Formula, Symmetry, Functional, Remark, Result
PtNi3Si4, Pm, LDA, -, volume of the unit cell (Z = 1) 98.72 Å³; volume per atom 12.34 Å³
Al2InAgO4, "P-6m2, hexagonal", r2SCAN, -, volume of the unit cell (Z = 1) 90.89 Å³; volume per atom 11.36 Å³
CdAu2Ce, "Fm-3m, cubic", r2SCAN, doubtful, volume of the unit cell (16 atoms) 359.8 Å³; volume per atom 22.49 Å³
LuTeH, "P-6m2, hexagonal", SCAN+rVV10, -, volume of the unit cell (Z = 1) 53.51 Å³; volume per atom 17.84 Å³
Mn2OTe, "P3m1, trigonal", MACE-MPA-0 (machine-learned potential), doubtful: it relaxed to a cell whose proportions differ from the given one's by over 8%, volume of the unit cell 85.98 Å³; number of atoms in the cell 4
In3Mn2Y3, "P-62m, hexagonal", PBEsol, -, volume of the unit cell (Z = 1) 182.0 Å³; volume per atom 22.75 Å³
shandite-type Ni3Sn2S2, R-3m, LDA, -, volume of the unit cell (hexagonal axes) 322.0 Å³; number of atoms in the cell 21
ordered P2Se0.75S4.25, "C2, monoclinic", r2SCAN, -, volume of the unit cell 1444 Å³; number of atoms in the cell 56; volume per atom 25.79 Å³
Y2GaInN4, "P-42m, tetragonal", PBE, -, volume of the unit cell 128.3 Å³; number of formula units Z 1
Al3In2As4Sb, "R3m, rhombohedral", HSE06, -, volume of the unit cell (hexagonal axes) 790.6 Å³; number of formula units Z 3; volume per atom 26.35 Å³
RbKNaP, P63mc, r2SCAN0, -, volume of the unit cell 255.0 Å³; number of atoms in the cell 8
RuNaRb2Br6, "C2/m, monoclinic", r2SCAN+rVV10, -, volume of the unit cell 616.4 Å³; number of atoms in the cell 20
Y2GaAl2N5, R3m, LDA, -, "volume of the unit cell (hexagonal axes, 30 atoms) 394.1 Å³; volume per atom 13.14 Å³"
Si3C5, P-43m, PET-OMAD-S (machine-learned potential), -, volume of the unit cell 73.00 Å³; number of atoms in the cell 8
SrSbI, "P4/nmm, tetragonal", r2SCAN, -, volume of the unit cell (6 atoms) 207.3 Å³
BiAuAg2, "F-43m, cubic", PET-MAD-S 1.6 (machine-learned potential), -, volume of the unit cell (16 atoms) 329.8 Å³
InMnRh2, "P4/mmm, tetragonal", PBEsol, -, volume of the unit cell 59.25 Å³; number of atoms in the cell 4
VMnLiI6, "P312, trigonal", r2SCAN+U+rVV10, -, volume of the unit cell (Z = 1) 293.2 Å³
RuSi15C16, "Cm, monoclinic", r2SCAN, -, volume of the unit cell 672.0 Å³; number of atoms in the cell 64
Cd3ZnTe4, "Pm-3m, cubic", PET-OMAD-S (machine-learned potential), -, volume of the unit cell 208.2 Å³; number of formula units Z 1
BiPtCe, "F-43m, cubic", r2SCAN+rVV10, -, volume of the unit cell (Z = 4) 318.8 Å³
HfSi2O6, "C2, monoclinic", r2SCAN, -, volume of the unit cell 273.9 Å³; number of formula units Z 2
Pt2Fe, "I41/amd, tetragonal", r2SCAN, -, volume of the unit cell 346.6 Å³; number of atoms in the cell 24
Au3La2Sb, "Pmm2, orthorhombic", PET-MAD-S 1.6 (machine-learned potential), -, volume of the unit cell (Z = 1) 153.5 Å³; volume per atom 25.58 Å³
B4P3Bi, "I-42m, tetragonal", PBEsol, -, volume of the unit cell 211.8 Å³; number of atoms in the cell 16
Fe2RbF6, "Imma, orthorhombic", r2SCAN, -, volume of the unit cell 560.9 Å³; number of formula units Z 4; volume per atom 15.58 Å³
BiAlCdTe, "Pca21, orthorhombic", r2SCAN+rVV10, -, volume of the unit cell 527.8 Å³; number of formula units Z 4; volume per atom 32.99 Å³
AlNaSe2, "I-42d, tetragonal", MACE-MPA-0 (machine-learned potential), -, volume of the unit cell 425.8 Å³; number of formula units Z 4
Nb4CN3, "P4/mmm, tetragonal", WC, -, volume of the unit cell (8 atoms) 85.61 Å³
AuMg3, "P63/mmc, hexagonal", PBE, -, volume of the unit cell 154.8 Å³; number of formula units Z 2; volume per atom 19.35 Å³
Cr5B3, I4/mcm, optB88-vdW, -, volume of the unit cell (32 atoms) 293.8 Å³; volume per atom 9.180 Å³
Ga2Zr2La, "Fmmm, orthorhombic", HSE06, -, volume of the unit cell (Z = 4) 476.5 Å³